DFT results

Cr3Ga2V3 in Pmm2, No. 25 by r²SCAN → cohesive energy 3.87 eV/atom, ρ 6.90 g/cm3
Ba8Pd2Rh in C2/m, No. 12 by r2SCAN+rVV10 → cohesive energy 3.20 eV/atom, ρ 4.51 g/cm3
Cs3ScTe6U2 in C2/m, No. 12 by r2SCAN+rVV10 → cohesive energy 4.12 eV/atom, ρ 5.92 g/cm3, formation energy E_f calculated with spin–orbit coupling (SOC) -1.296 eV/atom
Mn5NaS8 in P1, No. 1 by r²SCAN → cohesive energy 3.87 eV/atom, ρ 3.41 g/cm3
LaMnN2 in P1, No. 1 by r²SCAN → cohesive energy 5.30 eV/atom, ρ 6.19 g/cm3
Ba4BrClN2 in R-3m, No. 166 by r2SCAN+rVV10 → cohesive energy 4.24 eV/atom, ρ 5.13 g/cm3
Cs3LiPu2Se6 in C2/m, No. 12 by r2SCAN+rVV10 → cohesive energy 3.85 eV/atom, ρ 5.88 g/cm3, formation energy E_f calculated with spin–orbit coupling (SOC) -1.581 eV/atom
CeCu2LaO2Te2 in P4mm, No. 99 by r²SCAN → cohesive energy 5.28 eV/atom, ρ 7.13 g/cm3, formation energy E_f calculated with spin–orbit coupling (SOC) -2.036 eV/atom
AsB2N in I-42d, No. 122 by AFQMC → cohesive energy 5.133 eV/atom
AlGaSr3 in Pmmn, No. 59 by r²SCAN → cohesive energy 2.60 eV/atom, ρ 3.17 g/cm3
AsCeLaO2 in I4mm, No. 107 by r²SCAN → cohesive energy 6.26 eV/atom, ρ 6.66 g/cm3